Simulation summary

At the r2SCAN+U+rVV10 level, Tl2MoOF5 in I4mm shows an electron density of states mass of 3.8 m_e, an effective density of conduction states at 300 K of 1.9e+20 per cm³, a distance to the next conduction band of its spin of 0.00 eV, a distance to the conduction bottom of the other spin of 0.60 eV, a hole mass of 19 m_e and a hole density of states mass of 15 m_e.
At the r2SCAN+U level, ZnNiSi2O6 in C2/c shows an electron density of states mass of 0.49 m_e, an effective density of conduction states at 300 K of 8.6e+18 per cm³, a distance to the next conduction band of its spin of 0.22 eV, a hole mass of 6.3 m_e, a hole density of states mass of 7.0 m_e and an effective density of valence states at 300 K of 4.7e+20 per cm³.
According to r²SCAN, SmDy₂YN₄ in P2/m has an electron density of states mass of 0.50 m_e, an effective density of conduction states at 300 K of 8.8e+18 per cm³, a distance to the next conduction band of 0.00 eV, a hole mass of 0.49 m_e, a hole density of states mass of 1.0 m_e and an effective density of valence states at 300 K of 2.6e+19 per cm³.
According to r2SCAN+U, Y2NiPdO6 in P21/c has an electron density of states mass of 10 m_e, an effective density of conduction states at 300 K of 8e+20 per cm³, a distance to the next conduction band of its spin of 0.00 eV, a hole mass of 2.6 m_e, a hole density of states mass of 2.4 m_e and an effective density of valence states at 300 K of 9.6e+19 per cm³.